Formula  Space group  System  Functional  Result  measured
CsCe2Br6  P-31m  -  HSE06 hybrid DFT  computed least direct gap 0.81 eV  -
YHf2Fe9  R-3m  -  r2SCAN meta-GGA  resistivity times mean free path along worst axis 25.4 ×10⁻¹⁶ Ω m²; spin polarisation of current 19 %  -
CaMoN3  C2/m  temperature: 600 K  r2SCAN meta-GGA  isochoric heat capacity 2.70 MJ/(m³ K)  -
La4AsNSe2  P2/m  -  r²SCAN+rVV10  mean interband ε2 from 800 to 2500 nm 10  -
Ba2CdTe2F2  P-4m2  -  PBEsol+D3  energy of formation -2.40 eV per atom  -
ψ-Au3In2  -  -  vdW-DF-cx  energy of formation -0.15 eV per atom  -
BaGe2As2  P42mc  -  r²SCAN+rVV10  shear modulus 32.7 GPa; Young's modulus 81.1 GPa; Poisson ratio 0.24; density 5.43 g/cm³; hydrostatic bulk modulus 51.8 GPa; universal anisotropy index 0.19  density 5.37 g/cm³ (single crystal, measured density)
CaFe2Al2B  P4/mmm  -  r2SCAN meta-GGA  states at the Fermi level 0.45 per eV per atom  -